Within r2SCAN+D3(BJ), Al2PAs (space group P-4m2) is found to have a unit-cell volume of 85.82 Å³ and a number of formula units Z of 1.
Within PET-OMat-S (machine-learned potential), Li₂Pt (space group P6/mmm, no. 191) is found to have a conventional cell volume (3 atoms) of 40.57 Å³.
Within PBE, Sr₂GaSbO₆ (space group P2₁/c, no. 14) is found to have a unit cell volume of 253.8 Å³ and a number of formula units Z of 2.
Within mBEEF, ScZr₃ (space group P-6m2, no. 187) is found to have a conventional cell volume of 94.10 Å³ and a number of formula units Z of 1.
Within r2SCAN, Fr₂Ga₂Bi₂O (space group C2/m, no. 12) is found to have a volume of the unit cell of 472.3 Å³ and a number of atoms in the cell of 14.
cubic Laves phase PuPt₂ was studied in r2SCAN, where its unit-cell volume (Z = 8) equals 455.4 Å³ and its volume per atom equals 18.97 Å³.
AgAuTe₄ (space group P2/c, no. 13) was studied in RPBE, where its unit cell volume (12 atoms) equals 384.8 Å³ and its volume per atom equals 32.07 Å³.
NaYGeS3 (space group P21/m) was studied in r2SCAN+rVV10, where its unit cell volume (Z = 2) equals 270.2 Å³.
Mg₃RhGa₂ (space group Immm, no. 71) was studied in MS-PBEl, where its unit cell volume equals 218.1 Å³, its number of atoms in the cell equals 12 and its volume per atom equals 18.17 Å³.
Ti₅C₂N₃ (space group R-3m, no. 166) was studied in MS2, where its cell volume (hexagonal axes) equals 291.9 Å³, its number of atoms in the cell equals 30 and its volume per atom equals 9.730 Å³.
Within r2SCAN, Nd₂ScSi₂ (space group P4/mbm, no. 127) is found to have a unit cell volume of 241.8 Å³, a number of atoms in the cell of 10 and a volume per atom of 24.18 Å³.
Si3Ge3N8 (space group P-6) was studied in PBEsol, where its unit-cell volume equals 159.1 Å³, its number of formula units Z equals 1 and its volume per atom equals 11.37 Å³.
Au₂O₃Br (space group R-3m, no. 166) was studied in SevenNet-0 (machine-learned potential), where its unit cell volume (hexagonal axes, Z = 6) equals 601.4 Å³ and its volume per atom equals 16.71 Å³.
Within r2SCAN, MnGeSb₂TeSe₄ (space group Cm, no. 8) is found to have a volume of the conventional unit cell (18 atoms) of 486.7 Å³ and a volume per atom of 27.04 Å³.
YNi₂SiP (space group Fmm2, no. 42) was studied in BLYP, where its unit cell volume equals 305.9 Å³ and its number of atoms in the cell equals 20.
Within r2SCAN, BaZn(PO₄)F (space group Cc, no. 9) is found to have a cell volume V (32 atoms) of 446.7 Å³ and a volume per atom of 13.96 Å³.